DFT results

r2SCAN+U shifted to the HSE06 gap gives BaNiCo3O8 [R-3m] a theoretical absorption onset relative to the band gap of 0.18 eV, a threshold energy for direct absorption of 10 per micrometer of 1.22 eV, an α_direct at λ = 589 nm of 4.3 per μm and a maximum theoretical PV efficiency for a 0.5-micrometer-thick absorber (direct absorption only) of 26.7 %.
DFT (r2SCAN) gives Tl3PaV2S6 [C2/m] a cell volume per atom of 22.9 Å3/atom.
SCAN gives ulexite (NaCaB5O6(OH)6·5H2O) an isotropic modulus of rigidity of 19.7 GPa, an isotropic modulus of elasticity E of 51.1 GPa, an isotropic Poisson's ratio of 0.295, a C11 of 86.8 GPa, a C12 of 20.3 GPa and a C13 of 22.0 GPa.
r2SCAN+U predicts that CoPdPt2O6 [Cmmm] (at 300 kelvin) has a phonon thermal conductivity of 27 W/(m K), an isotopically pure κph of 28 W/(m K), a phonon thermal conductivity κph in grains of size 100 nm of 13 W/(m K), a phonon thermal diffusivity of 10 mm²/s, a constant-volume heat capacity of 2.71 MJ/(m³ K) and a Cv-weighted anharmonic phonon linewidth as % of frequency of 1.0.
DFT (r2SCAN) predicts that Zr2ON2 [P1] has a density-of-states mass of conduction electrons of 0.74 m_0, an effective density of states at the conduction band edge at 300 K of 1.6e+19 cm^-3, a CB1–CB2 separation of 0.62 eV, an effective hole mass of 1.7 m_0, a density of states effective mass of holes of 3.1 m_0 and a valence band effective density of states Nv at 300 K of 1.3e+20 cm^-3.
DFT (r2SCAN) predicts that SmPd2Ga2 [I4/mmm] has a real part of the relative permittivity at 633 nm of -7.9 and an ε″(633 nm) of 7.3.
r2SCAN with HSE06 band edges predicts that a Sc vacancy (V_Sc) in CaSc2TiO6 [R3] (3a site at (0, 0, 0.72)) (remark: further charges may be stable) has a trap level Et − Ev (3+/2+) of 0.46 eV, a trap depth Ec − Et (3+/2+) of 4.75 eV, a trap level Et − Ev (2+/1+) of 0.95 eV, a trap depth Ec − Et (2+/1+) of 4.26 eV, a trap level Et − Ev (1+/0) of 1.14 eV and a trap depth Ec − Et (1+/0) of 4.06 eV.
DFT (r2SCAN) gives LaMgIn3 [I-4m2] a distance between nearest indium atoms of 2.75 angstrom, a Mg–In nearest-neighbor distance of 2.90 angstrom and a La–In nearest-neighbor distance of 3.54 angstrom.
r2SCAN shifted to the HSE06 gap predicts that TlUO2(HSeO3)(SeO3) [P21/c] has a threshold energy for direct absorption of 1 per micrometer of 3.86 eV, a theoretical absorption onset relative to the band gap of 0.01 eV, a threshold energy for direct absorption of 10 per micrometer of 4.18 eV, an α_direct at λ = 589 nm of 0.00 per μm and a maximum theoretical PV efficiency for a 0.5-micrometer-thick absorber (direct absorption only) of 0.1 %.
DFT (r2SCAN) predicts that Hf3O3N2 [Cm] has an optical dielectric constant of 5.02, an ionic permittivity of 11.5, an optical refractive index of 2.24, a birefringence of 0.062, a sub-gap reflectivity R of 0.147 and an electronic contribution to the polarizability of 15.3 Å³ per formula unit.
DFT (r2SCAN) gives Sr2SnGe2 [P4/mbm] an unscreened Drude plasma energy of 3.69 eV, a lowest unscreened intraband plasma energy over electric-field directions of 2.99 eV, a lowest plasmon frequency of 12.21 eV, a −ε′/ε″ (633 nm) of 0.02, a solar energy absorption of an opaque layer of 47 % and a T_vis of a 10 nm film of 23 %.
DFT (r2SCAN) gives FrBeF3 [Pnma] an energy separation between the two highest valence bands of 0.00 eV.
DFT (r2SCAN) predicts that Ag2Au4Zn9 [P-3m1] has an absorption cross section per unit volume of a small sphere in water from 400 to 700 nm of 11 μm²/μm³ and an absorption cross section per unit volume of a small sphere in water from 700 to 1350 nm of 2.8 μm²/μm³.
DFT (PBEsol) gives YBiCu2O4 [P-3m1] (1 + 1 superlattice) a strong-absorption edge at α = 10 × 10⁴ cm⁻¹ of 2.287 eV, an optical reflectivity at a wavelength of 589 nm of 24.86 %, a RI at 589 nm of 2.961, a k at 589 nm of 0.272, a RI at 193 nm of 1.595 and a k at 193 nm of 1.335.
DFT (r2SCAN) predicts that V6WFe5 [Immm] has a worst-axis ρ0λ of 12.1 ×10⁻¹⁶ Ω m² and a transport spin polarisation of 9 %.
DFT (r2SCAN) gives TaRhPdPt [I-4m2] a bulk modulus K of 265 GPa.
DFT (PBEsol) predicts that GaBiS2 [C2/c] has a N(E) within ~0.4 eV of EF of 0.111 states/eV per atom.
DFT (r2SCAN) predicts that Y6BS5 [C2/m] has a single-crystal elastic constant C46 of 21.5 GPa.
r2SCAN+U predicts that ZnMnF4 [C2/c] has an electric field gradient Vzz at Zn of -3.46 ×10²¹ V/m², a Zn-site field-gradient asymmetry parameter of 0.66, a Zn NQCC (absolute value) of 10.2 MHz, a position of the highest-frequency peak in the zinc NQR spectrum of 2.86 MHz, an electric field gradient Vzz at Mn of 5.75 ×10²¹ V/m² and a Mn-site field-gradient asymmetry parameter of 0.62.
AFQMC predicts that AgBGeO4 [I-4] has an atomisation energy per atom of 5.118 eV per atom.
r2SCAN+SOC predicts that AlHS [Pnnm] has a valence-band spin splitting of 0.00 meV, a VB spin-splitting coefficient α of 0.00 eV Å, a spin splitting of the conduction band of 0.00 meV and a k-linear conduction-band spin-splitting coefficient of 0.00 eV Å.
Meep, on r2SCAN with the gap of HSE06 gives Ag3SnGe4P6 [Fmm2] a WGP extinction ratio at 365 nm of 65.9 dB and a TM transmittance of the wire-grid polarizer at 365 nm of 58 %.
r2SCAN+rVV10 predicts that GeTe2 [Fdd2] has a centroid of the occupied Te 5p PDOS (E_VBM = 0) of -2.06 eV.
DFT (r2SCAN) predicts that the (100) facet of Cs2CaI4 [I4/mmm] (6.0 Å thick film) has a surface ionization energy of 5.93 eV.
r2SCAN+rVV10 gives amorphous ZrO2-doped SiO2 (21 mol% ZrO2) (remark: a learned potential made the glass) a mass density (ρ) of 2.739 g cm⁻³, a Young's modulus (Y) of 69.087 GPa, a mean cation coordination number of 4.286, an average bond length of 1.730 angstrom and a formation energy of -3.093 eV per atom.
DFT (r2SCAN) predicts that Nb6MnAl2 [P-62m] has a local magnetic moment on Mn of 1.34 Bohr magnetons.
DFT (r2SCAN) gives SrIrO3 [C2/c] an imaginary part of the interband dielectric function at 3 eV of 5.1 and an imaginary part of the interband dielectric function at 5 eV of 2.7.
a dielectric-dependent hybrid+SOC predicts that Sr0.5Pb0.5ZrO3/BaZr0.5Sn0.5O3 on Sr0.5Pb0.5ZrO3(001) has a valence band offset ΔEv (positive if lower in BaZr0.5Sn0.5O3) of 1.268 eV, a theoretical energy gap of Sr0.5Pb0.5ZrO3 of 4.310 eV and a theoretical energy gap of BaZr0.5Sn0.5O3 of 6.623 eV.
DFT (r2SCAN) gives CsSc3F10 [Pmma] a cell volume per atom of 14.8 Å3/atom.
hybrid DFT (HSE06) gives CaLaFeVO6 [P1] a theoretical Eg (direct) of 2.63 eV.
DFT (r2SCAN) gives Ba2GdO3Br [P4/nmm] an electric field gradient Vzz at Gd of 24.0 ×10²¹ V/m², a Gd-site field-gradient asymmetry parameter of 0.00, a Gd NQCC (absolute value) of 737 MHz, a position of the highest-frequency peak in the gadolinium NQR spectrum of 368 MHz, an electric field gradient Vzz at Br of 2.30 ×10²¹ V/m² and a Br-site field-gradient asymmetry parameter of 0.00.
r2SCAN+U gives TlFe3(CO3)4 [C2] a density-of-states mass of conduction electrons of 7.4 m_0, an effective density of states at the conduction band edge at 300 K of 5e+20 cm^-3, a ΔE to next CB (same spin) of 0.07 eV, an effective hole mass of 45 m_0, a density of states effective mass of holes of 15 m_0 and a valence band effective density of states Nv at 300 K of 1.4e+21 cm^-3.